Simulation summary

SrCaIrPtSn4 [Amm2], -0.5% biaxial strain in the (001) plane | r2SCAN meta-GGA | lattice constant a: 7.608 Å | lattice constant b: 4.351 Å | lattice constant c: 11.36 Å | density: 8.740 g/cm³ | mean distance to the nearest neighbour: 2.840 Å | shortest distance from Sr to its first shell of neighbours: 3.136 Å
F5 Fr4 Tl1 [I4] | HSE06 hybrid DFT | lattice constant a: 9.599 Å | lattice constant c: 6.239 Å
Os1 Si2 [Cmce], ruthenium on the osmium site (Ru<sub>Os</sub>) (site 2 of 2), substitution level 1/8 | r2SCAN meta-GGA | lattice constant a: 10.17 Å | lattice constant b: 8.103 Å | lattice constant c: 8.216 Å | mean distance from the doped site to its 8 nearest neighbours: 2.476 Å | change in volume per atom: -0.139 %
Cs3 I2 O1 Rb1 [Immm], under biaxial strain of +2% in the (001) plane | HSE06 hybrid DFT | lattice constant a: 5.851 Å | lattice constant b: 6.024 Å | lattice constant c: 18.95 Å | density: 3.749 g/cm³ | mean distance to the nearest neighbour: 3.150 Å | shortest distance from Rb to its first shell of neighbours: 2.925 Å